First-principles data

Compound	Space group	Theory	Result
Cr2SeS2	C2/c, #15	r²SCAN	unit cell volume 729.6 Å³; number of formula units Z 8
AuCd2SnBi	P3m1	GGA-PBEsol	unit cell volume 128.0 Å³; number of formula units Z 1
InGa4P5	I-4m2	LAK	volume of the conventional unit cell 441.6 Å³; number of formula units Z 2; volume per atom 22.08 Å³
Al2BP3	P3m1, #156	LDA	unit cell volume 102.3 Å³; number of atoms in the cell 6
Ca2O	R-3m, #166	r²SCAN	unit cell volume (hexagonal axes, Z = 3) 192.2 Å³
SnZnS2	Pm, #6	MACE-MPA-0 (machine-learned potential)	volume of the conventional unit cell (4 atoms) 96.87 Å³
Sc2CoSiP4	P-6m2	PET-OMat-S (machine-learned potential)	unit cell volume 162.7 Å³; number of atoms in the cell 8; volume per atom 20.34 Å³
ordered InTa0.5Nb0.5O4	P2, #3	LAK	unit-cell volume 149.9 Å³; number of atoms in the cell 12
InO3H3	R-3, #148	revPBE	unit cell volume (hexagonal axes, Z = 12) 817.3 Å³
Zr3C	P3m1, #156	r²SCAN	unit cell volume 1519 Å³; number of formula units Z 20
VHf2TaC2	Cm, #8	PET-OMAD-S (machine-learned potential)	unit cell volume 167.8 Å³; number of formula units Z 2
CuCdZr	P-6m2, #187	r²SCAN	volume of the conventional unit cell 53.65 Å³; number of formula units Z 1
CaC2-type LaC2	-	vdW-DF3-opt2	unit cell volume 100.4 Å³; number of formula units Z 2
L12 Al3Sc	Pm-3m, #221	r²SCAN	conventional cell volume (Z = 1) 68.12 Å³; volume per atom 17.03 Å³
Li2C2O4·10H2O	P-1, #2	r2SCAN+rVV10	unit cell volume 302.1 Å³; number of formula units Z 1
Pt12Si3Ge	Cm, #8	PET-OMat-S (machine-learned potential)	volume of the unit cell 490.2 Å³; number of formula units Z 2; volume per atom 15.32 Å³